Computed values

When SrCa2In3Bi6 (C2/m) is calculated with vdW-DF-cx, the cell volume V is 717.2 Å³, the number of atoms in the cell is 24 and the volume per atom is 29.88 Å³.

When Pd₂CoFe (Fm3̄m) is calculated with DFT (PBEsol), the cell volume V is 210.3 Å³ and the number of formula units Z is 4.